DFT results

[r2SCAN+rVV10] triclinic MgP4O6Cl10 [P-1]: hole mass (at 17° from the normal to the bc plane) = 40 m_e
[r2SCAN] tetragonal NiPd3Se4 [P42/m]: electrons per atom (filled shells, Ni 3d) = 8.8, band centre from the Fermi level (filled shells, Ni 3d) = -1.08 eV, electrons per atom (filled shells, Pd 4d) = 9.0, band centre from the Fermi level (filled shells, Pd 4d) = -2.49 eV, electrons per atom (filled shells, Se 4p) = 4.4, band centre from the Fermi level (filled shells, Se 4p) = -3.56 eV
[r2SCAN] TlBaVO4 [Pnma], (100) surface, ending in Tl over 3 O (out of VO3), V (out of VO3) and Ba2O2: outer atoms move out from slab middle (Tl) = 0.70 Å
[r2SCAN+rVV10] monoclinic Cs3Sr2PaS6 [C2/m]: energy above hull = 0.0 meV/atom, cohesive energy = 4.64 eV/atom, density = 4.39 g/cm³, formation energy with spin-orbit coupling = -2.019 eV/atom